We ran GGA-PBE on AlTlO2 (Fd-3m) and found that its volume of the unit cell is 528.2 Å³ and its number of formula units Z is 8.

When HgCdTe2 (P-4m2) is calculated with RPBE, the volume of the unit cell is 153.2 Å³, the number of formula units Z is 1 and the volume per atom is 38.29 Å³.

We ran r²SCAN on Rh3ScSi7 (R-3c) and found that its volume of the unit cell (hexagonal axes) is 962.9 Å³, its number of atoms in the cell is 66 and its volume per atom is 14.59 Å³.

When CsCl-type AlFe is calculated with GGA-PBEsol, the volume of the unit cell is 23.27 Å³ and the number of atoms in the cell is 2.

We ran GGA-PBEsol on Zn4RhIrSr2 (Amm2) and found that its volume of the unit cell (16 atoms) is 330.6 Å³ and its volume per atom is 20.66 Å³.

We ran HSE06 on AlInBP3 (Cm) and found that its volume of the unit cell (Z = 2) is 222.5 Å³ and its volume per atom is 18.54 Å³.

We ran PW91 on MgZnSSe (Pmm2) and found that its volume of the unit cell (4 atoms) is 95.67 Å³.

When Ni2La3N6 (I4/mmm) is calculated with r²SCAN, the volume of the unit cell (Z = 2) is 293.0 Å³.

When Sc3B5As4P4 (Pm) is calculated with GGA-PBEsol, the volume of the unit cell (16 atoms) is 250.0 Å³ and the volume per atom is 15.62 Å³.

When Cr4MoCAs4 (P3m1) is calculated with GGA-PBE, the volume of the unit cell (Z = 1) is 132.9 Å³.

We ran GGA-PBE on clausthalite (PbSe) and found that its volume of the unit cell (8 atoms) is 240.8 Å³.

When SrBaGe4O6 (Amm2) is calculated with r²SCAN, the volume of the unit cell is 416.5 Å³ and the number of formula units Z is 2.

We ran PET-OMAD-S+D3(BJ) (machine-learned potential) on Pb2Cd2S3Te (R3m) and found that its volume of the unit cell (hexagonal axes) is 737.6 Å³ and its number of formula units Z is 3.

We ran AM05 on Pd2Si (P63/mmc) and found that its volume of the unit cell is 82.50 Å³, its number of atoms in the cell is 6 and its volume per atom is 13.75 Å³.

We ran r²SCAN on KYS2 (P63/mmc) and found that its volume of the unit cell is 207.2 Å³ and its number of formula units Z is 2.

When Zn2Al2Se5 (C2) is calculated with r²SCAN, the volume of the unit cell (36 atoms) is 857.9 Å³.

When Ba2Pd5Sn4 (Fmmm) is calculated with r²SCAN, the volume of the unit cell (Z = 4) is 1082 Å³.

When delafossite FeCuO2 (R-3m) is calculated with r²SCAN, the volume of the unit cell (hexagonal axes, 12 atoms) is 136.0 Å³ and the volume per atom is 11.34 Å³.

We ran CHGNet 0.3.0 (machine-learned potential) on TiGeO4 (P21/c) and found that its volume of the unit cell is 122.8 Å³ and its number of formula units Z is 2.

When AlCsAsH (P3m1) is calculated with TM, the volume of the unit cell (4 atoms) is 96.44 Å³.

We ran r²SCAN on ZnSbF7 (Imma) and found that its volume of the unit cell (36 atoms) is 568.4 Å³ and its volume per atom is 15.79 Å³.

When Mo2Nb (P-3m1) is calculated with HSE06, the volume of the unit cell is 48.24 Å³, the number of formula units Z is 1 and the volume per atom is 16.08 Å³.

When V4SrO11 (R-3m) is calculated with PBE+U, the volume of the unit cell (hexagonal axes, 48 atoms) is 683.0 Å³ and the volume per atom is 14.23 Å³.

We ran PET-MAD-S 1.6+D3(BJ) (machine-learned potential) on CdMg2Te3 (Cmc21) and found that its volume of the unit cell is 805.7 Å³, its number of formula units Z is 4 and its volume per atom is 33.57 Å³.

When RuB (P-6m2) is calculated with r²SCAN, the volume of the unit cell (2 atoms) is 20.10 Å³ and the volume per atom is 10.05 Å³.

When CuScY2 (P4mm) is calculated with GGA-PBEsol, the volume of the unit cell is 94.78 Å³ and the number of formula units Z is 1.

We ran GGA-PBEsol on Rh7Mn (Fm-3m) and found that its volume of the unit cell is 427.5 Å³ and its number of formula units Z is 4.

When UGaCsS4 (P21/m) is calculated with r²SCAN+rVV10, the volume of the unit cell is 376.2 Å³ and the number of formula units Z is 2.

We ran r²SCAN on Au2Pd8Y (C2/m) and found that its volume of the unit cell is 356.6 Å³ and its number of atoms in the cell is 22.

When AuTi2 (I4/mcm) is calculated with r²SCAN, the volume of the unit cell is 211.1 Å³ and the number of atoms in the cell is 12.

We ran OFR2 on Al2BeSiN4 (I-42m) and found that its volume of the unit cell is 151.6 Å³ and its number of formula units Z is 2.

We ran SevenNet-l3i5 (machine-learned potential) on V9O17 (P-1) and found that its volume of the unit cell (52 atoms) is 547.7 Å³.